Simulation summary

When a film of hafnium oxide (010) (Pbca) on zinc sulfide (110) (F4̄3m) is calculated with r2SCAN+rVV10, the interfacial work of separation is 1.30 J m⁻², the minimum interfacial distance is 1.95 angstrom and the interface dipole (ID) is -0.355 eV. When rhombohedral Ni₂S₃ (No. 148) is calculated with r2SCAN, the DOS at the Fermi level is 0.31 per eV per atom. When tetragonal AgGa₂PdSr (No. 129) is calculated with r2SCAN, the real part of the relative permittivity at 633 nm is -15 and the ε2 at 633 nm is 11. When tetragonal Ag₃AlGa₂Se₆ (No. 82) is calculated with r2SCAN, the powder SHG coefficient is 28.0 pm/V, the largest second-harmonic generation d coefficient for all-parallel polarisations is 38.3 pm/V and the nonlinear optical Miller delta δM is 0.122 pm/V. We ran r2SCAN+rVV10 on monoclinic S₂Se₂Te₃Y₄ (No. 12) (remark: has imaginary modes) and found that its wavenumber of the most imaginary phonon mode is -8 1/cm, its phonon cutoff frequency is 316 1/cm and its highest LO phonon frequency at Γ is 316 1/cm. When Zn3MnS4 (Pmn21) is calculated with r2SCAN, the effective mass of holes in the b direction is 1.7 m₀, the mh* along c is 2.8 m₀ and the mh* (∥ a) is 3.4 m₀. When the germanium telluride (111) (Fm3̄m)/hafnium disulfide (0001) (P3̄m1) heterojunction is calculated with r2SCAN+rVV10 with HSE06 band edges, the VBM of GeTe relative to HfS₂ is 1.84 eV and the CBM of GeTe relative to HfS₂ is 0.28 eV. We ran HSE06 + spin-orbit coupling on electrons in VO(AsO4) (Pnma) (remark: The electrons are so heavy that they may hop rather than move in bands, which the calculation assumes) and found that its absolute Seebeck coefficient S(T = 600 K) at doping level N = 1e+18 cm⁻³ is -775 μV/K, its absolute Seebeck coefficient S(T = 600 K) at doping level N = 1e+19 cm⁻³ is -576 μV/K, its absolute Seebeck coefficient S(T = 600 K) at doping level N = 1e+20 cm⁻³ is -378 μV/K and its absolute Seebeck coefficient S(T = 600 K) at doping level N = 1e+21 cm⁻³ is -178 μV/K. When tetragonal CoPd₂ (No. 139) is calculated with HSE06, the density of states within about 0.2 eV of the Fermi energy is 0.269 states/eV per atom, the near-EF spin polarization is -25.59 % and the maximum spin magnetic moment on a single atom is 2.415 Bohr magnetons. We ran r2SCAN+rVV10 on La6Ge3SeS2 (C2/m) and found that its B0 is 65 GPa. When orthorhombic HfNiTe₂ (No. 64) is calculated with r2SCAN+rVV10, the CIELAB lightness is 66, the CIELAB a* is 5, the CIE b* is 3 and the CIELAB chroma is 6. We ran r2SCAN on minrecordite (C₂CaO₆Zn) and found that its Ca RMS displacement per axis at 298 K is 0.090 angstrom, its Zn RMS displacement per axis at 298 K is 0.087 angstrom, its C RMS displacement per axis at 298 K is 0.082 angstrom and its O RMS displacement per axis at 298 K is 0.101 angstrom. We ran r2SCAN on monoclinic C₄N₄NiTl₂ (No. 14) and found that its stiffness matrix element C46 is -1.4 GPa. When orthorhombic CaPb₄S₅ (No. 71) is calculated with PET-OMAD-S (machine-learned potential), the Hill-averaged shear modulus GH is 27.27 GPa, the Young's modulus E in the Hill approximation is 70.11 GPa, the Poisson's ratio from the Hill-averaged bulk and shear moduli is 0.286, the aggregate compressional wave velocity VP is 3.659 km/s, the transverse wave speed cT in a polycrystalline solid is 2.004 km/s and the θD^el is 227.0 K. When Si9C (R3m) is calculated with HSE06, the density of states within about 0.2 eV of the Fermi energy is 0.017 states/eV per atom. When GeO2 (P3121) is measured, the band gap is 6.6 eV (hexagonal, quartz type). We ran DD-RSH-CAM with spin-orbit coupling on alpha-quartz GeO2 (P3121) and found that its calculated band gap is 7.94 eV.